Simulation summary

Ga$_{3}$Co$_{5}$ in Pbam, No. 55 | r2SCAN meta-GGA | cell volume (16 atoms): 189.4 Å³ | volume per atom: 11.84 Å³
CoRuTa$_{6}$ in Pm$\bar{3}$, No. 200 | HISS | unit cell volume (Z = 1): 130.7 Å³
Al$_{2}$TeSe in P3m1, No. 156 | r2SCAN+D3(BJ) | volume of the conventional unit cell (8 atoms): 223.4 Å³
Al$_{3}$W$_{3}$Nb$_{2}$TaTi$_{3}$ in Imm2, No. 44 | DFT (PBEsol) | unit cell volume: 385.9 Å³ | number of atoms in the cell: 24
TaLi$_{2}$SbO$_{6}$ in R3, No. 146 | r2SCAN meta-GGA | cell volume V (hexagonal axes, Z = 3): 311.4 Å³ | volume per atom: 10.38 Å³
AlGa$_{2}$InP$_{4}$ in P$\bar{4}$m2, No. 115 | DFT (PBEsol) | volume of the unit cell: 171.3 Å³ | number of formula units Z: 1
γ-lithium metaborate | DFT (PBEsol) | unit cell volume (Z = 4): 114.4 Å³
K4BaNp3O12 in Im-3m | r2SCAN meta-GGA | cell volume V (Z = 2): 672.4 Å³ | volume per atom: 16.81 Å³
Ca$_{4}$N$_{2}$ClI in R$\bar{3}$m, No. 166 | r2SCAN meta-GGA | volume of the unit cell (hexagonal axes, 24 atoms): 500.0 Å³
CaTi2O4-type magnesium chromite | PBE+D3 | volume of the conventional unit cell: 259.8 Å³ | number of atoms in the cell: 28
InNi$_{6}$W in P4/mmm, No. 123 | r2SCAN meta-GGA | volume of the unit cell: 96.77 Å³ | number of formula units Z: 1 | volume per atom: 12.10 Å³
L12 AlPt$_{3}$ | CHGNet 0.3.0 (machine-learned potential) | cell volume: 60.46 Å³ | number of formula units Z: 1
BiAg$_{3}$Rb$_{2}$NaSb in R3m, No. 160 | PET-OMat-S (machine-learned potential) | unit-cell volume (hexagonal axes): 873.4 Å³ | number of formula units Z: 3
SnSi$_{7}$C$_{8}$ in P3m1, No. 156 | DFT (PBE) | unit cell volume (16 atoms): 178.9 Å³
K$_{2}$Ge$_{2}$Cl$_{3}$Br$_{3}$ in P$\bar{4}$m2, No. 115 | SevenNet-l3i5 (machine-learned potential) | volume of the conventional unit cell (10 atoms): 316.3 Å³ | volume per atom: 31.63 Å³
Pd$_{2}$TeSe in P$\bar{6}$m2, No. 187 | r2SCAN meta-GGA | volume of the unit cell: 80.44 Å³ | number of formula units Z: 1
rhombohedral PZO in R3m, No. 160 | PET-OMat-S (machine-learned potential) | unit cell volume (hexagonal axes, 15 atoms): 225.7 Å³
InS (indium monosulfide) in P6$_{3}$/mmc, No. 194 | PBE+D3(BJ) | unit cell volume (Z = 4): 209.0 Å³
NbN in P63mc | DFT (PBE) | cell volume: 52.85 Å³ | number of atoms in the cell: 4
SnGeS$_{2}$Se$_{2}$ in P2$_{1}$/m, No. 11 | PBE+D3(BJ) | cell volume V (12 atoms): 269.3 Å³
rock-salt MgS in Fm-3m | DFT (PBEsol) | conventional cell volume: 139.0 Å³ | number of atoms in the cell: 8
Ge2TeI2 in P-3m1 | r2SCAN+rVV10 | unit cell volume (5 atoms): 159.1 Å³
TiO$_{2}$ (titanium dioxide) in P3$_{2}$21, No. 154 | DFT (PBEsol) | unit-cell volume: 177.3 Å³ | number of atoms in the cell: 9
AlInCu$_{2}$O$_{4}$ in P312, No. 149 | SevenNet-l3i5 (machine-learned potential) | unit-cell volume (24 atoms): 290.8 Å³ | volume per atom: 12.12 Å³